1. ordered BaSe0.75Te0.25 (space group Pmmm): DFT (r2SCAN) lowest optical phonon frequency at Γ (imaginary shown as negative) 48.07 cm-1, lattice thermal conductivity at 300 K, averaged over x, y and z 3.982 W/(m·K), mean κ_lat of the monoisotopic crystal at T = 300 K 4.033 W/(m·K)
2. Cs2GeSnSrTe4 (space group Cm): GW (G₀W₀@r2SCAN) calculated band gap Eg 1.51 eV
3. F6InRh (space group C2/m), calculated at 300 K: r2SCAN+rVV10 a-axis κph within one 100 nm crystallite 3.2 W/(m·K), phonon thermal conductivity in the b direction inside one 100 nm grain 0.93 W/(m·K), κL along c in a single 100 nm grain 2.8 W/(m·K)
4. Ca3NSb (space group P63/mmc): DFT (r2SCAN) electron DOS mass mde 1.1 m_0, NC (300 K) 2.7e+19 cm⁻³, energy separation between the two lowest conduction bands 0.41 eV, mh* 0.28 m_0, hole DOS effective mass 0.32 m_0, VB effective density of states at 300 K 4.5e+18 cm⁻³
5. pyrochlore Ir2O7Pr2: hybrid DFT (HSE06) (remark: 4f moments left out) magnitude of the largest Ir magnetic moment within atomic spheres 0.53 μ_B
6. O6Si2V (space group C2/c): r2SCAN+DMFT at 600 K proportion of states on the magnetic ions at the poorer edge of the DMFT band gap, defined as 0 if the gap is absent or set by a broad band 82 %
7. F5SiTl (space group Imm2): r2SCAN+SOC bandgap (r2SCAN, SOC included) 5.52 eV
8. Ga4HgP4Se (space group R3m), phosphorus vacancy, 3a site at (0, 0, 0.05): hybrid DFT (HSE06) (remark: further charges may be stable) (+/0) charge transition level above the VBM 0.59 eV, (+/0) charge transition level below the CBM 1.05 eV, (0/-) charge transition level above the VBM 1.08 eV, (0/-) charge transition level below the CBM 0.55 eV, (-/2-) charge transition level above the VBM 1.60 eV, (-/2-) charge transition level below the CBM 0.04 eV
9. Ir2Zn (space group P-3m1): DFT (r2SCAN) 5d-projected electron count per Ir site in the occupied bands 8.0, mean energy of the filled iridium 5d states measured from the Fermi level -3.53 eV, 3d-projected electron count per Zn site in the occupied bands 10, mean energy of the filled zinc 3d states measured from the Fermi level -7.46 eV
10. C23H12OS2 (space group C2): r2SCAN+rVV10 electron effective mass me* along the c direction 3.5 m_0, electron effective mass along b 4.1 m_0
11. CoO6RuSr2 (space group C2/m), calculated at 600 K: r2SCAN+U phonon frequency below which 50% of the heat is carried 91 cm-1, phonon frequency below which 90% of the heat is carried 304 cm-1
12. hexagonal GePd2: DFT (r2SCAN) compressive thermal stress along a per unit temperature rise in a fixed cell at 300 K 7.6 MPa/K, thermal pressure slope ∂Pth/∂T along b at 300 K 7.6 MPa/K, temperature derivative of thermal pressure in the c direction at 300 K 6.6 MPa/K
13. Fe3Nb2Sn (space group P63/mmc): DFT (r2SCAN) free-carrier plasma energy without interband screening 1.84 eV, position of the lowest plasmon resonance 18.72 eV, solar absorptance αs (opaque) 41 %, daylight transmittance of a 10 nm film 20 %, width of the energy range where the principal components of Re ε differ in sign 0.00 eV, average interband contribution to Im(ε) in the 800–2500 nm range 49
14. Ti(10-11) grown on Bi12GeO20(110): r2SCAN+rVV10 shortest interatomic distance across the interface 1.86 Å, dipole potential step across the interface 0.365 eV
15. CuNi2W (space group P4/mmm): DFT (r2SCAN) partial DOS of W 5d states at EF per eV and W atom 0.63, partial DOS of Ni 3d states at EF per eV and Ni atom 0.55, partial DOS of Cu 3d states at EF per eV and Cu atom 0.10
16. Ag2GaTe3 (space group Cc): r2SCAN+rVV10 DOS(EF) 0.49 per eV per atom